First-principles data

compound; symmetry; functional; result
BaMgZnAl2; Imm2; DFT-r2SCAN; "ωp 4.47 eV; root-mean-square Fermi velocity 6.69 ×10⁵ m/s; resistivity–mean free path product (ρλ) 16.9 ×10⁻¹⁶ Ω m²; ωp,min 4.41 eV; max. plasma freq. 4.51 eV; ρλ product along the best axis 15.3 ×10⁻¹⁶ Ω m²"
Y3Ni4Ge2Si2; Immm; DFT-r2SCAN; "ωp 2.81 eV; root-mean-square Fermi velocity 3.39 ×10⁵ m/s; resistivity–mean free path product (ρλ) 22.6 ×10⁻¹⁶ Ω m²; ωp,min 2.19 eV; max. plasma freq. 3.34 eV; ρλ product along the best axis 17.2 ×10⁻¹⁶ Ω m²"
ScCr6Si6; P6/mmm; DFT-r2SCAN; "ωp 4.09 eV; root-mean-square Fermi velocity 3.92 ×10⁵ m/s; resistivity–mean free path product (ρλ) 12.1 ×10⁻¹⁶ Ω m²; ωp,min 3.55 eV; max. plasma freq. 4.99 eV; ρλ product along the best axis 8.39 ×10⁻¹⁶ Ω m²"
ScZrPdCu; F-43m; DFT-r2SCAN; "ωp 3.98 eV; root-mean-square Fermi velocity 3.58 ×10⁵ m/s; resistivity–mean free path product (ρλ) 11.8 ×10⁻¹⁶ Ω m²"
CaAuIn; P-62m; DFT-r2SCAN; "ωp 4.45 eV; root-mean-square Fermi velocity 5.80 ×10⁵ m/s; resistivity–mean free path product (ρλ) 16.2 ×10⁻¹⁶ Ω m²; ωp,min 4.01 eV; max. plasma freq. 5.22 eV; ρλ product along the best axis 12.4 ×10⁻¹⁶ Ω m²"
Ti3WRh2; P4/mmm; DFT-r2SCAN; "ωp 4.07 eV; root-mean-square Fermi velocity 4.11 ×10⁵ m/s; resistivity–mean free path product (ρλ) 12.7 ×10⁻¹⁶ Ω m²; ωp,min 3.09 eV; max. plasma freq. 4.48 eV; ρλ product along the best axis 10.4 ×10⁻¹⁶ Ω m²"
Co5Si; P4/mmm; DFT-r2SCAN; "ωp 5.52 eV; root-mean-square Fermi velocity 4.59 ×10⁵ m/s; resistivity–mean free path product (ρλ) 8.75 ×10⁻¹⁶ Ω m²; ωp,min 5.14 eV; max. plasma freq. 5.71 eV; ρλ product along the best axis 7.07 ×10⁻¹⁶ Ω m²"
ScHf3; Imm2; DFT-r2SCAN; "ωp 3.14 eV; root-mean-square Fermi velocity 3.75 ×10⁵ m/s; resistivity–mean free path product (ρλ) 19.3 ×10⁻¹⁶ Ω m²; ωp,min 2.50 eV; max. plasma freq. 3.69 eV; ρλ product along the best axis 14.0 ×10⁻¹⁶ Ω m²"
Ti2CrSi2; P4/mbm; DFT-r2SCAN; "ωp 2.64 eV; root-mean-square Fermi velocity 2.94 ×10⁵ m/s; resistivity–mean free path product (ρλ) 22.1 ×10⁻¹⁶ Ω m²; ωp,min 2.52 eV; max. plasma freq. 2.86 eV; ρλ product along the best axis 18.8 ×10⁻¹⁶ Ω m²"
Zr3Al3C5; P63/mmc; DFT-r2SCAN; "ωp 3.45 eV; root-mean-square Fermi velocity 8.08 ×10⁵ m/s; resistivity–mean free path product (ρλ) 33.4 ×10⁻¹⁶ Ω m²; ωp,min 0.47 eV; max. plasma freq. 4.22 eV; ρλ product along the best axis 22.4 ×10⁻¹⁶ Ω m²"
MgTiRhPt; F-43m; DFT-r2SCAN; "ωp 4.74 eV; root-mean-square Fermi velocity 4.22 ×10⁵ m/s; resistivity–mean free path product (ρλ) 9.73 ×10⁻¹⁶ Ω m²"
EuPdTl2; Cmcm; DFT-r2SCAN; "ωp 4.16 eV; root-mean-square Fermi velocity 5.21 ×10⁵ m/s; resistivity–mean free path product (ρλ) 16.1 ×10⁻¹⁶ Ω m²; ωp,min 4.00 eV; max. plasma freq. 4.43 eV; ρλ product along the best axis 13.9 ×10⁻¹⁶ Ω m²"
CaMg8Ni4; I4/mmm; DFT-r2SCAN; "ωp 4.52 eV; root-mean-square Fermi velocity 5.42 ×10⁵ m/s; resistivity–mean free path product (ρλ) 13.6 ×10⁻¹⁶ Ω m²; ωp,min 3.69 eV; max. plasma freq. 4.88 eV; ρλ product along the best axis 11.8 ×10⁻¹⁶ Ω m²"
Ag6MnCl12; R-3; r2SCAN+U+rVV10; "ωp 0.81 eV; root-mean-square Fermi velocity 1.38 ×10⁵ m/s; resistivity–mean free path product (ρλ) 121 ×10⁻¹⁶ Ω m²; ωp,min 0.77 eV; max. plasma freq. 0.83 eV; ρλ product along the best axis 121 ×10⁻¹⁶ Ω m²"
ScNb3Mn8; Cm; DFT-r2SCAN; "ωp 1.53 eV; root-mean-square Fermi velocity 1.35 ×10⁵ m/s; resistivity–mean free path product (ρλ) 31.0 ×10⁻¹⁶ Ω m²; ωp,min 1.06 eV; max. plasma freq. 1.89 eV; ρλ product along the best axis 21.8 ×10⁻¹⁶ Ω m²"
ZnInBi; F-43m; r2SCAN+rVV10; "ωp 2.46 eV; root-mean-square Fermi velocity 6.82 ×10⁵ m/s; resistivity–mean free path product (ρλ) 63.6 ×10⁻¹⁶ Ω m²"